{"formula": "gallium antimonide GaSb2", "sg": "R3m", "xc": "r²SCAN+rVV10", "volume of the unit cell (hexagonal axes) [Å³]": 528.8, "number of atoms in the cell": 18}
{"formula": "Ba5MgTe5S", "sg": "Cm", "xc": "r2SCAN", "unit cell volume (Z = 2) [Å³]": 953.8}
{"formula": "C8H9N3O2S2", "sg": "P-1", "xc": "HSE06+D3(BJ)", "unit cell volume [Å³]": 485.5, "number of formula units Z": 2, "volume per atom [Å³]": 10.12}
{"formula": "TaNbCo6", "sg": "P-6m2", "xc": "PW91", "cell volume [Å³]": 96.18, "number of formula units Z": 1}
{"formula": "C12H8N2S4", "sg": "P-1", "xc": "r²SCAN+D3(BJ)-ATM", "volume of the unit cell [Å³]": 304.5, "number of atoms in the cell": 26}
{"formula": "Ag-Al compound AgAl", "sg": "Pm", "xc": "MACE-MPA-0 (machine-learned potential)", "volume of the conventional unit cell (Z = 4) [Å³]": 134.1, "volume per atom [Å³]": 16.76}
{"formula": "manganese iron fluoride MnFeF6", "sg": "C2/c", "xc": "r²SCANh", "cell volume [Å³]": 802.6, "number of atoms in the cell": 64}
{"formula": "niobium tungsten telluride NbW2Te3", "sg": "P2_1/m", "xc": "r²SCAN+rVV10", "volume of the conventional unit cell (Z = 2) [Å³]": 328.3}